First-principles data

When MgZrWO₆ in P4₂nm is calculated with DFT-r2SCAN, the ΔE_hull is 73 meV per atom, the cohesive energy is 6.55 eV atom⁻¹, the theoretical density is 6.28 g cm⁻³ and the ΔE_f with SOC is -2.938 eV atom⁻¹.

We ran r²SCAN+rVV10 on Ba₆AuAs₂P in P2₁/c and found that its ΔE_hull is 91 meV per atom, its cohesive energy is 3.75 eV atom⁻¹, its theoretical density is 5.00 g cm⁻³ and its ΔE_f with SOC is -1.065 eV atom⁻¹.